DFT results

We ran r2SCAN on the scandium niobium carbide ScNb3C4 (Cmmm, no. 65) and found that its resistivity times mean free path along worst axis is 14.0 ×10⁻¹⁶ Ω m².
When the Fe-Zn-Al compound Fe5Zn2Al (I4/mmm, no. 139) is calculated with r2SCAN, the resistivity times mean free path along worst axis is 14.3 ×10⁻¹⁶ Ω m² and the spin polarisation of current is 57 %.